## Ti₄CrSe₈ (space group C2/m)
r2SCAN results
elastic stiffness C46: -6.0 GPa

## PtRhLa (space group Imma)
r2SCAN results
elastic stiffness C11: 233 GPa
elastic stiffness C12: 102 GPa
elastic stiffness C13: 131 GPa
elastic stiffness C22: 227 GPa
elastic stiffness C23: 123 GPa
elastic stiffness C33: 201 GPa

## Ca₂SrBa₃ (space group P4/mmm)
r2SCAN results
elastic stiffness C11: 11.8 GPa
elastic stiffness C12: 10.0 GPa
elastic stiffness C13: 9.6 GPa
elastic stiffness C33: 11.2 GPa
elastic stiffness C44: 8.7 GPa
elastic stiffness C66: 10.7 GPa

## AuGaSe2 (space group Cc)
r2SCAN+rVV10 results
elastic stiffness C44: 21.2 GPa
elastic stiffness C55: 32.3 GPa
elastic stiffness C66: 24.9 GPa
elastic stiffness C15: 6.8 GPa
elastic stiffness C25: 6.1 GPa
elastic stiffness C35: 4.2 GPa

## Y2FeRh4B4 (space group Fmmm)
r2SCAN results
elastic stiffness C44: 106 GPa
elastic stiffness C55: 94.0 GPa
elastic stiffness C66: 105 GPa

## Al₂Ru₃Cr (space group Cmmm)
r2SCAN results
elastic stiffness C44: 138 GPa
elastic stiffness C55: 139 GPa
elastic stiffness C66: 112 GPa

## Zn₅Sr₂Ge₃ (space group P4mm)
r2SCAN results
elastic stiffness C11: 119 GPa
elastic stiffness C12: 35.9 GPa
elastic stiffness C13: 37.5 GPa
elastic stiffness C33: 121 GPa
elastic stiffness C44: 44.8 GPa
elastic stiffness C66: 35.2 GPa

## VZr₂N₂ (space group C2/m)
r2SCAN results
elastic stiffness C11: 418 GPa
elastic stiffness C12: 86.9 GPa
elastic stiffness C13: 132 GPa
elastic stiffness C22: 449 GPa
elastic stiffness C23: 109 GPa
elastic stiffness C33: 410 GPa

## InEu₂ (space group Pnma)
r2SCAN results
elastic stiffness C11: 35.4 GPa
elastic stiffness C12: 17.6 GPa
elastic stiffness C13: 11.0 GPa
elastic stiffness C22: 54.0 GPa
elastic stiffness C23: 20.8 GPa
elastic stiffness C33: 50.3 GPa

## AlSrAs (space group Pnma)
r2SCAN+rVV10 results
elastic stiffness C11: 92.0 GPa
elastic stiffness C12: 23.2 GPa
elastic stiffness C13: 32.5 GPa
elastic stiffness C22: 99.7 GPa
elastic stiffness C23: 34.5 GPa
elastic stiffness C33: 96.2 GPa

## In₂Pd₂Ba₇ (space group Cmmm)
r2SCAN results
remark: elastically unstable
elastic stiffness C11: 37.1 GPa
elastic stiffness C12: 11.9 GPa
elastic stiffness C13: 10.7 GPa
elastic stiffness C22: 30.9 GPa
elastic stiffness C23: 8.2 GPa
elastic stiffness C33: 39.5 GPa

## VSr₂F₇ (space group P2₁/c)
r2SCAN+U results
elastic stiffness C46: 1.9 GPa